According to PBEsol+D3(BJ), SrAg2Sn3 (P6/mmm) has a unit cell volume (6 atoms) of 146.3 Å³ and a volume per atom of 24.39 Å³.

At the HSE06 level, HfMoCo4 (F-43m) shows a unit cell volume of 295.1 Å³ and a number of atoms in the cell of 24.

According to r²SCAN, GdCrNiB6 (Imm2) has a unit cell volume of 164.7 Å³ and a number of atoms in the cell of 18.

According to revPBE+D3, stibiocolumbite (NbSbO4) has a unit cell volume (Z = 4) of 324.2 Å³.